PBEsol+DMFT gives CrRbSe2 (#160) a largest long-lived d-shell local moment in the paramagnetic state of 3.273 μB and a largest unscreened (instantaneous) d-shell local moment of 3.463 μB.
LDA predicts that the (100) facet of CuUAs2 (#129) (5.9 Å thick) has an E_vac − E_F of 4.09 eV.
r²SCAN predicts that InSr3 (#123) has an In magnetic moment of -0.04 μB.
r²SCAN+rVV10 predicts that Rb3HgGe2Br9 (P-3m1) has a calculated smallest direct band-gap energy E_g,dir of 0.96 eV and a calculated band gap in the presence of spin-orbit coupling of 0.64 eV.
r²SCAN predicts that Pd6Au3In (P21/m) has a mean Pd Bader volume of 15.7 Å3, a mean Au Bader volume of 17.6 Å3 and a mean In Bader volume of 14.5 Å3.
PBEsol predicts that Ag2BeGeO4 (#82) has a shear modulus (VRH average) of 20.98 GPa, a Hill-averaged Young's modulus of 59.73 GPa, a c11 of 179.3 GPa, a c12 of 123.5 GPa and a c13 of 110.8 GPa.
HSE06 gives ZnBeSe2 (#26) a cell parameter a of 3.806 Å, a b-axis lattice constant of 6.660 Å, a c lattice constant of 6.296 Å, a density ρ of 4.836 g/cm3 and a mean nearest-neighbour distance of 2.291 Å.
HSE06+D3(BJ) gives ordered PtSe1.2Te0.8 (#156) (+2.25% [11-20] uniaxial strain, lateral dimensions fixed) a density of states within about 0.4 eV of the Fermi energy of 0.239 states/eV per atom, an energy relative to the unstrained structure of 6.525 meV/atom and a σ_uniaxial (tensile > 0) of 4.503 GPa.